DFT results

We ran DFT (r2SCAN) on Al₃GeSc₄ (Pmm2, no. 25) and found that its field gradient Vzz (Ge) is -2.43 ×10²¹ V/m², its field gradient's asymmetry (Ge) is 0.30, its quadrupole coupling size (Ge) is 11.5 MHz and its highest NQR line (Ge) is 1.91 MHz.